DFT results

Q: What does r2SCAN with HSE06 band edges give for a molybdenum dopant on a tungsten site (Mo_W) in tungstia (space group P2₁/c) (remark: Its formation energy is below zero at every Fermi level, so either the crystal takes up this defect in bulk, or a competing phase that would limit it isn't listed)?
A: The unpaired electron count at charge +2 is 0.00, the unpaired electron count at charge 0 is 0.00, the unpaired electron count at charge -1 is 1 and the unpaired electron count at charge -2 is 0.00.

Task: estimate the r²SCAN result for TaNb₃In₂C₂ (space group P3m1).
Answer: bulk modulus 173 GPa